Computed values

r²SCAN+rVV10 predicts that uranyl selenite (space group No. 11) has a C44 of 27.3 GPa, a C55 of 6.6 GPa, a C66 of 55.1 GPa, a C15 of -1.0 GPa, a C25 of 8.1 GPa and a C35 of 8.3 GPa.

r²SCAN gives CaAgAuIn (space group F-43m) a C11 of 84.6 GPa, a C12 of 60.1 GPa and a C44 of 26.4 GPa.

r²SCAN gives NbAs (space group Cmcm) a C44 of 68.1 GPa, a C55 of 116 GPa and a C66 of 110 GPa.

r²SCAN gives YGa2Ge (space group P4/mmm) a C11 of 119 GPa, a C12 of 57.3 GPa, a C13 of 53.4 GPa, a C33 of 116 GPa, a C44 of 38.1 GPa and a C66 of 27.3 GPa.

r²SCAN predicts that Mg3Ag2 (space group I4/mmm) has a C11 of 81.2 GPa, a C12 of 55.8 GPa, a C13 of 51.2 GPa, a C33 of 71.0 GPa, a C44 of 55.2 GPa and a C66 of 56.1 GPa.

r²SCAN+rVV10 gives C22H46N6S2 (space group P-1) a C11 of 30.0 GPa, a C12 of 11.6 GPa, a C13 of 8.4 GPa, a C22 of 18.1 GPa, a C23 of 9.7 GPa and a C33 of 15.8 GPa.

r²SCAN gives TaPt5 (space group No. 12) a C11 of 369 GPa, a C12 of 232 GPa, a C13 of 197 GPa, a C22 of 385 GPa, a C23 of 235 GPa and a C33 of 388 GPa.

r²SCAN predicts that Ti4Rh2In5 (space group No. 10) has a C44 of 63.0 GPa, a C55 of 45.3 GPa, a C66 of 64.7 GPa, a C15 of -17.6 GPa and a C35 of 1.0 GPa.

r²SCAN predicts that MgPd3O6 (space group Cmmm) has a C44 of 24.2 GPa, a C55 of 66.9 GPa and a C66 of 103 GPa.

r²SCAN+U gives Ca2NiTeO6 (space group No. 14) a C11 of 240 GPa, a C12 of 105 GPa, a C13 of 104 GPa, a C22 of 243 GPa, a C23 of 106 GPa and a C33 of 242 GPa.

r²SCAN gives EuBe13 (space group No. 226) a C11 of 285 GPa, a C12 of 11.6 GPa and a C44 of 119 GPa.

r²SCAN predicts that Ni5Ir (space group No. 12) has a C44 of 139 GPa, a C55 of 93.6 GPa, a C66 of 139 GPa, a C15 of 34.0 GPa, a C25 of 1.5 GPa and a C35 of -42.7 GPa.